Simulation summary

When the (02-21) ordered BaThSb0.5As1.5 surface (space group No. 166) is calculated with r2SCAN+rVV10, the surface energy per unit area is 0.96 J m-2.
When CaAlSiH (space group P3m1) (at 600 K) is calculated with r2SCAN, the frequency below which phonons contribute 50% of κ_L is 104 1/cm and the frequency below which phonons contribute 90% of κ_L is 220 1/cm.
We ran r2SCAN+rVV10 on C17H6F4I2N2O (space group P-1) and found that its energy above the ground-state hull is 361 meV/atom, its cohesion energy is 5.31 eV per atom, its mass density is 2.41 g/cm³ and its ΔH_f (incl. SOC) is -0.189 eV per atom.
We ran DD-RSH-CAM on a Se-on-As antisite defect in arsenic triselenide (space group No. 12) (site 4i at 0.12 0 0.43) and found that its donor level (+1/0) above E_v is 0.38 eV, its donor level (+1/0) below E_c is 0.53 eV, its acceptor level (0/-1) above E_v is 0.65 eV and its acceptor level (0/-1) below E_c is 0.26 eV.
We ran r2SCAN on intermetallic LaSc2Zn6 (space group No. 191) and found that its L* (CIELAB colour) is 78, its CIELAB red-green coordinate a* is 4, its CIELAB b* is 1 and its colour coordinate C* (CIELAB) is 4.
We ran r2SCAN+rVV10 on a film of aluminum phosphate (0001) (P3_121) on Ba3As2O8(0001) (R-3m) and found that its shortest nearest-neighbour distance across the interface is 1.80 Å.
When Ni3Sb2Se2 (space group No. 12) is calculated with r2SCAN, the interband contribution to ε_2 at 3 eV is 12 and the interband contribution to ε_2 at 5 eV is 7.0.
We ran r2SCAN on SrLa2Ir9 (space group R-3m) and found that its interband contribution to ε_2 at 3 eV is 17 and its interband contribution to ε_2 at 5 eV is 9.2.
When CaTiVCoCu (space group Imma) is calculated with r2SCAN, the atomic volume is 18.2 Å3/atom.
We ran r2SCAN on intermetallic CaNb2Ga4 (space group No. 139) and found that its mass density is 6.56 g/cm³, its decomposition energy ΔE_d (compound minus competing phases) is 92 meV/atom, its cohesion energy is 4.16 eV per atom and its total DOS at the Fermi energy is 0.62 per eV per atom.
When the barium indium oxide Ba4InO (space group No. 63) is calculated with rev-vdW-DF2, the calculated band gap is 0.00 eV.
When the cesium thallium iron chloride CsTl2FeCl5 (space group No. 140) is calculated with r2SCAN+U+rVV10, the conduction-band effective mass is 8.60 m_0.
We ran r2SCAN on ordered Ba0.5Ca0.5SnO3 (space group No. 31) (remark: signs depend on the cell's orientation) and found that its piezo constant e15 is -0.27 C/m², its piezo constant e24 is -0.24 C/m², its piezo constant e31 is 0.09 C/m², its piezo constant e32 is -0.12 C/m² and its piezo constant e33 is -0.50 C/m².
We ran r2SCAN+rVV10 on a film of chromium(100) (Im-3m) on yttrium oxide (110) (Ia-3) and found that its shortest nearest-neighbour distance across the interface is 1.98 Å and its interface dipole potential is 2.41 eV.
When the cesium chromium fluoride Cs2CrF4 (space group No. 139) is calculated with HSE06 (remark: not the ground state), the calculated band gap is 3.33 eV.
We ran r2SCAN on intermetallic CaSc4Cu5 (space group No. 123) and found that its ρλ along the worst axis is 22.0 ×10⁻¹⁶ Ω m².
We ran HSE06 + spin-orbit coupling on the interface of Cd0.8125Zn0.1875Se with Ga0.25Al0.75Sb, strained to ZnTe (110) and found that its hole barrier from the first layer into the second layer is -1.35 eV, its calculated E_g(first layer) is 1.43 eV and its calculated E_g(second layer) is 1.29 eV.
When the cesium potassium telluride Cs2KTe3 (space group No. 63) is calculated with r2SCAN+rVV10, the V_zz(Cs) is -4.67 ×10²¹ V/m², the asymmetry parameter of the electric field gradient at Cs is 0.84, the magnitude of e²qQ/h at the Cs site is 0.387 MHz, the highest pure quadrupole resonance frequency of cesium is 0.077 MHz, the V_zz(K) is -1.27 ×10²¹ V/m² and the asymmetry parameter of the electric field gradient at K is 0.88.
We ran r2SCAN on La4ScGa5 (space group P4/mmm) (remark: metallic, and in good metals electrons carry most of the heat) and found that its K/G is 1.95, its speed of sound (longitudinal) is 4.02 km s⁻¹, its transverse sound velocity is 2.22 km s⁻¹, its average sound velocity is 2.47 km s⁻¹, its Debye temperature T_D is 252 K and its glass limit of κ_lat is 0.55 W/(m K).
We ran PBEsol on the vanadium niobium molybdenum phosphide VNbMoP3 (space group No. 146) (+0.8% biaxial strain in the (0001) plane) and found that its lowest zone-centre optic mode frequency (negative when imaginary) is 200.2 1/cm.
We ran PBEsol+U on Zr2N2O (space group No. 139) and found that its atomic volume is 17.6 Å3/atom.
We ran r2SCAN on Zr8Mn (space group I4/mmm) and found that its shortest Zr–Zr bond length is 3.13 Å and its shortest Zr–Mn distance is 3.14 Å.
We ran r2SCAN on the iron molybdenum sulfide FeMo3S4 (space group No. 2) and found that its average partial charge on iron by Bader partitioning is 1.02 e, its average partial charge on molybdenum by Bader partitioning is 0.96 e and its average partial charge on sulfur by Bader partitioning is -0.97 e.
We ran r2SCAN on the lithium silver palladium fluoride Li2AgPdF6 (space group No. 1) and found that its energy above the ground-state hull is 47 meV/atom, its cohesion energy is 3.62 eV per atom and its mass density is 4.64 g/cm³.